Calculated properties

Crystal; Space group; Method; DOS at the Fermi level [per eV per atom]
SrCaMgZn; F-43m, no. 216; r2SCAN; 0.79
K3TlNp2Te6; C2/m; r²SCAN+rVV10; 0.27